Calculated properties

- Nb$_3$Rh$_2$Au (P4/mmm): DFT (r2SCAN) interband ε2 (0.5 eV) 107, interband ε2 (0.75 eV) 56, interband ε2 (1 eV) 51, interband ε2 (1.25 eV) 35, interband ε2 (1.5 eV) 32, interband ε2 (2 eV) 29
- La$_4$NiTe$_3$ (Cmmm): r2SCAN+rVV10 interband ε2 (3 eV) 6.9, interband ε2 (5 eV) 9.2
- RuZn$_3$ (I4/mmm): DFT (r2SCAN) interband ε2 (3 eV) 15, interband ε2 (5 eV) 8.9
- HgSbP (P3m1): r2SCAN+rVV10 interband ε2 (3 eV) 14, interband ε2 (5 eV) 5.7
- Y$_2$ScMg (Imm2): DFT (r2SCAN) interband ε2 (3 eV) 8.8, interband ε2 (5 eV) 4.5
- ZrMnGa (Imma): DFT (r2SCAN) interband ε2 (3 eV) 13, interband ε2 (5 eV) 9.6
- MgCo$_2$Al (P4/mmm): DFT (r2SCAN) interband ε2 (3 eV) 9.4, interband ε2 (5 eV) 8.7
- Ba$_2$AgSb$_3$ (Fmmm): r2SCAN+rVV10 interband ε2 (3 eV) 11, interband ε2 (5 eV) 6.0
- MnFe$_7$ (I4/mmm): DFT (r2SCAN) interband ε2 (3 eV) 15, interband ε2 (5 eV) 6.3
- La$_3$AlGe (Fmmm): DFT (r2SCAN) interband ε2 (3 eV) 14, interband ε2 (5 eV) 7.5
- PdPt$_3$Al$_4$ (R3): DFT (r2SCAN) interband ε2 (3 eV) 15, interband ε2 (5 eV) 6.9
- SrInAlGe2 (P3m1): DFT (r2SCAN) interband ε2 (0.5 eV) 5.2, interband ε2 (0.75 eV) 1.8, interband ε2 (1 eV) 1.1, interband ε2 (1.25 eV) 1.6, interband ε2 (1.5 eV) 8.4, interband ε2 (2 eV) 17
- SrPtBi (P-6m2): r2SCAN+rVV10 interband ε2 (0.5 eV) 2.7, interband ε2 (0.75 eV) 2.3, interband ε2 (1 eV) 6.4, interband ε2 (1.25 eV) 18, interband ε2 (1.5 eV) 20, interband ε2 (2 eV) 7.3
- YPd$_7$Te$_2$ (I4/mmm): DFT (r2SCAN) interband ε2 (0.5 eV) 32, interband ε2 (0.75 eV) 26, interband ε2 (1 eV) 26, interband ε2 (1.25 eV) 20, interband ε2 (1.5 eV) 27, interband ε2 (2 eV) 20
- Mg3Rh2PtZn3 (P-62m): DFT (r2SCAN) interband ε2 (0.5 eV) 56, interband ε2 (0.75 eV) 45, interband ε2 (1 eV) 39, interband ε2 (1.25 eV) 22, interband ε2 (1.5 eV) 17, interband ε2 (2 eV) 14
- LaPd$_2$Au$_4$ (I4/mmm): DFT (r2SCAN) interband ε2 (0.5 eV) 17, interband ε2 (0.75 eV) 39, interband ε2 (1 eV) 46, interband ε2 (1.25 eV) 39, interband ε2 (1.5 eV) 26, interband ε2 (2 eV) 15
- Rh$_2$MnSi (Fm$\bar{3}$m): DFT (r2SCAN) interband ε2 (3 eV) 13, interband ε2 (5 eV) 10
- Mn$_2$Fe$_4$Al$_2$C (P4/mmm): DFT (r2SCAN) interband ε2 (0.5 eV) 48, interband ε2 (0.75 eV) 29, interband ε2 (1 eV) 22, interband ε2 (1.25 eV) 21, interband ε2 (1.5 eV) 27, interband ε2 (2 eV) 21
- Nb6WRh (Pm-3): DFT (r2SCAN) interband ε2 (0.5 eV) 113, interband ε2 (0.75 eV) 82, interband ε2 (1 eV) 68, interband ε2 (1.25 eV) 56, interband ε2 (1.5 eV) 41, interband ε2 (2 eV) 35
- MgRh$_4$Zn$_5$ (C2/m): DFT (r2SCAN) interband ε2 (3 eV) 9.4, interband ε2 (5 eV) 9.4
- Ag$_4$Ge$_2$Te$_5$ (R$\bar{3}$m): r2SCAN+rVV10 interband ε2 (0.5 eV) 46, interband ε2 (0.75 eV) 27, interband ε2 (1 eV) 17, interband ε2 (1.25 eV) 15, interband ε2 (1.5 eV) 19, interband ε2 (2 eV) 25
- Ni$_5$SnP (P4/mmm): DFT (r2SCAN) interband ε2 (0.5 eV) 54, interband ε2 (0.75 eV) 61, interband ε2 (1 eV) 33, interband ε2 (1.25 eV) 36, interband ε2 (1.5 eV) 33, interband ε2 (2 eV) 17
- MgRu$_4$Sn$_6$ (I$\bar{4}$2m): DFT (r2SCAN) interband ε2 (0.5 eV) 35, interband ε2 (0.75 eV) 15, interband ε2 (1 eV) 13, interband ε2 (1.25 eV) 17, interband ε2 (1.5 eV) 17, interband ε2 (2 eV) 12
- Y$_2$PdPt (P2$_1$/m): DFT (r2SCAN) interband ε2 (0.5 eV) 33, interband ε2 (0.75 eV) 34, interband ε2 (1 eV) 24, interband ε2 (1.25 eV) 21, interband ε2 (1.5 eV) 18, interband ε2 (2 eV) 14
- TaVMo2 (P4/mmm): DFT (r2SCAN) interband ε2 (0.5 eV) 52, interband ε2 (0.75 eV) 35, interband ε2 (1 eV) 29, interband ε2 (1.25 eV) 27, interband ε2 (1.5 eV) 27, interband ε2 (2 eV) 22
- Y2CoC (Immm): r2SCAN+rVV10 interband ε2 (0.5 eV) 23, interband ε2 (0.75 eV) 23, interband ε2 (1 eV) 23, interband ε2 (1.25 eV) 23, interband ε2 (1.5 eV) 22, interband ε2 (2 eV) 14
- Sc$_4$Pt$_2$ZnGa (R$\bar{3}$m): DFT (r2SCAN) interband ε2 (3 eV) 10, interband ε2 (5 eV) 12
- La$_3$Cu$_3$In (Cmcm): DFT (r2SCAN) interband ε2 (3 eV) 7.5, interband ε2 (5 eV) 6.5
- Ni5AuAl4 (P4/mmm): DFT (r2SCAN) interband ε2 (3 eV) 9.2, interband ε2 (5 eV) 8.1
- Ir$_3$PdSn$_4$ (P2/m): DFT (r2SCAN) interband ε2 (0.5 eV) 45, interband ε2 (0.75 eV) 21, interband ε2 (1 eV) 15, interband ε2 (1.25 eV) 18, interband ε2 (1.5 eV) 22, interband ε2 (2 eV) 16
- SrRh$_2$IrGa$_4$ (R$\bar{3}$m): DFT (r2SCAN) interband ε2 (3 eV) 10, interband ε2 (5 eV) 5.9
- La$_2$Rh$_2$Cu (Immm): DFT (r2SCAN) interband ε2 (0.5 eV) 20, interband ε2 (0.75 eV) 34, interband ε2 (1 eV) 36, interband ε2 (1.25 eV) 23, interband ε2 (1.5 eV) 21, interband ε2 (2 eV) 19